We ran r2SCAN on TiFePd2 (space group P4/mmm) and found that its Drude plasma frequency is 4.04 eV, its Fermi-surface rms average of vF is 4.24 ×10⁵ m/s, its ρ0 × λ is 14.6 ×10⁻¹⁶ Ω m², its minimum plasma frequency is 3.90 eV, its maximum plasma frequency is 4.31 eV and its ρ0λ along the best axis is 14.2 ×10⁻¹⁶ Ω m².